DFT results

We ran r2SCAN on Sc5RuIr4 (P4/mmm) and found that its unit cell volume is 164.7 Å³ and its number of atoms in the cell is 10. We ran r2SCAN+U on monoclinic NiSbO4 (P2/c) and found that its unit cell volume is 124.1 Å³, its number of atoms in the cell is 12 and its volume per atom is 10.34 Å³. We ran PBE+D3(BJ) on trigonal Ga2In2S2TeSe (P3m1) and found that its unit cell volume is 212.7 Å³ and its number of formula units Z is 1. When monoclinic V3InO9 (C2/c) is calculated with r2SCAN+rVV10, the unit cell volume (52 atoms) is 845.5 Å³. We ran r2SCAN on tetragonal IrNb2B2 (P4/mbm) and found that its unit cell volume (10 atoms) is 120.1 Å³. We ran r2SCAN on HgGeSe (Pmn21) (remark: doubtful: it relaxed to a cell whose proportions differ from the given one's by over 8%) and found that its unit cell volume is 166.4 Å³ and its number of formula units Z is 2. We ran PBEsol on orthorhombic AgScSrTe3 (Cmcm) and found that its unit cell volume (Z = 4) is 667.5 Å³. We ran HISS on PtGe2 (Pnnm) and found that its unit cell volume is 103.5 Å³, its number of atoms in the cell is 6 and its volume per atom is 17.25 Å³. When orthorhombic TeSeO6 (Pnn2) is calculated with PBEsol, the unit cell volume is 189.3 Å³ and the number of atoms in the cell is 16. We ran PBE+D3(BJ) on In4S3Te3 (Cm) and found that its unit cell volume is 537.0 Å³, its number of formula units Z is 2 and its volume per atom is 26.85 Å³. When orthorhombic scandium niobate (Cmmm) is calculated with r2SCAN, the unit cell volume (Z = 2) is 142.4 Å³ and the volume per atom is 11.87 Å³. When monoclinic potassium fluoroselenite (P21/m) is calculated with HSE06, the unit cell volume is 194.1 Å³, the number of formula units Z is 2 and the volume per atom is 19.41 Å³.